Simulation summary

Ti2Ta2Pt in I4/mmm by r2SCAN → interband ε2 (3 eV) 12, interband ε2 (5 eV) 13
Cu$_{2}$Ge$_{2}$La$_{3}$Ni$_{2}$Si$_{2}$ in Immm by r2SCAN → interband ε2 (3 eV) 11, interband ε2 (5 eV) 8.8
CN$_{5}$Ti$_{6}$ in C2/m by r2SCAN → interband ε2 (0.5 eV) 158, interband ε2 (0.75 eV) 37, interband ε2 (1 eV) 15, interband ε2 (1.25 eV) 7.7, interband ε2 (1.5 eV) 4.3, interband ε2 (2 eV) 2.5
BaMgAgBi2 in I-4m2 by r2SCAN+rVV10 → interband ε2 (0.5 eV) 26, interband ε2 (0.75 eV) 12, interband ε2 (1 eV) 9.6, interband ε2 (1.25 eV) 10, interband ε2 (1.5 eV) 9.3, interband ε2 (2 eV) 9.8
Ti2TaCu in P4/mmm by r2SCAN → interband ε2 (0.5 eV) 77, interband ε2 (0.75 eV) 50, interband ε2 (1 eV) 41, interband ε2 (1.25 eV) 39, interband ε2 (1.5 eV) 36, interband ε2 (2 eV) 20
Ca2Pd4GeP3 in P-4m2 by r2SCAN → interband ε2 (3 eV) 4.3, interband ε2 (5 eV) 6.7
Ti3AgC in Cmcm by r2SCAN → interband ε2 (0.5 eV) 47, interband ε2 (0.75 eV) 47, interband ε2 (1 eV) 32, interband ε2 (1.25 eV) 31, interband ε2 (1.5 eV) 24, interband ε2 (2 eV) 15
Ge$_{2}$HfNb$_{2}$ in P4/mbm by r2SCAN → interband ε2 (3 eV) 16, interband ε2 (5 eV) 12
orthorhombic CeRu2B2 in Fddd by r2SCAN → interband ε2 (0.5 eV) 38, interband ε2 (0.75 eV) 31, interband ε2 (1 eV) 28, interband ε2 (1.25 eV) 25, interband ε2 (1.5 eV) 26, interband ε2 (2 eV) 24
Ca12Ag6Ga in Im-3 by r2SCAN → interband ε2 (3 eV) 4.3, interband ε2 (5 eV) 2.5
AlIn$_{2}$Se$_{4}$ in I-42m by r2SCAN+rVV10 → interband ε2 (0.5 eV) 1.7, interband ε2 (0.75 eV) 1.3, interband ε2 (1 eV) 1.3, interband ε2 (1.25 eV) 0.86, interband ε2 (1.5 eV) 0.47, interband ε2 (2 eV) 1.4
YbPd2Sn in Fm-3m by r2SCAN → interband ε2 (0.5 eV) 51, interband ε2 (0.75 eV) 29, interband ε2 (1 eV) 14, interband ε2 (1.25 eV) 11, interband ε2 (1.5 eV) 14, interband ε2 (2 eV) 13
V2Mo8Al in C2/m by r2SCAN → interband ε2 (0.5 eV) 116, interband ε2 (0.75 eV) 76, interband ε2 (1 eV) 77, interband ε2 (1.25 eV) 62, interband ε2 (1.5 eV) 46, interband ε2 (2 eV) 32
TaTiW$_{14}$ in Cmmm by r2SCAN → interband ε2 (3 eV) 20, interband ε2 (5 eV) 21
La$_{8}$S$_{3}$Se$_{4}$Si in R-3m by r2SCAN+rVV10 → interband ε2 (0.5 eV) 46, interband ε2 (0.75 eV) 15, interband ε2 (1 eV) 5.9, interband ε2 (1.25 eV) 3.2, interband ε2 (1.5 eV) 2.6, interband ε2 (2 eV) 3.7
GaSc$_{4}$SeTe$_{2}$ in P2/m by r2SCAN → interband ε2 (0.5 eV) 12, interband ε2 (0.75 eV) 16, interband ε2 (1 eV) 18, interband ε2 (1.25 eV) 16, interband ε2 (1.5 eV) 14, interband ε2 (2 eV) 9.5
Dy$_{5}$Ni$_{2}$Sb in I4/mcm by r2SCAN → interband ε2 (0.5 eV) 67, interband ε2 (0.75 eV) 49, interband ε2 (1 eV) 35, interband ε2 (1.25 eV) 27, interband ε2 (1.5 eV) 23, interband ε2 (2 eV) 16
Ca$_{3}$Cu$_{6}$Zn$_{2}$ in Im-3m by r2SCAN → interband ε2 (0.5 eV) 101, interband ε2 (0.75 eV) 47, interband ε2 (1 eV) 26, interband ε2 (1.25 eV) 20, interband ε2 (1.5 eV) 12, interband ε2 (2 eV) 8.6
C$_{3}$Si$_{2}$Ti$_{5}$ in R-3m by r2SCAN → interband ε2 (3 eV) 17, interband ε2 (5 eV) 11
Ba$_{6}$FO$_{5}$ in C2/m by r2SCAN → interband ε2 (0.5 eV) 0.72, interband ε2 (0.75 eV) 0.24, interband ε2 (1 eV) 0.14, interband ε2 (1.25 eV) 0.09, interband ε2 (1.5 eV) 0.07, interband ε2 (2 eV) 0.08
Co$_{3}$Ge$_{2}$La in P6$_{3}$/mmc by r2SCAN → interband ε2 (0.5 eV) 58, interband ε2 (0.75 eV) 45, interband ε2 (1 eV) 43, interband ε2 (1.25 eV) 31, interband ε2 (1.5 eV) 24, interband ε2 (2 eV) 15
Sb$_{2}$ScTi$_{3}$ in I4mm by r2SCAN → interband ε2 (0.5 eV) 57, interband ε2 (0.75 eV) 45, interband ε2 (1 eV) 34, interband ε2 (1.25 eV) 26, interband ε2 (1.5 eV) 21, interband ε2 (2 eV) 14
Mo$_{9}$Se$_{11}$ in P6$_{3}$/m by r2SCAN → interband ε2 (0.5 eV) 28, interband ε2 (0.75 eV) 12, interband ε2 (1 eV) 7.3, interband ε2 (1.25 eV) 8.3, interband ε2 (1.5 eV) 6.9, interband ε2 (2 eV) 8.6
AgGeS$_{2}$ in Pmn2$_{1}$ by r2SCAN → interband ε2 (3 eV) 3.9, interband ε2 (5 eV) 6.2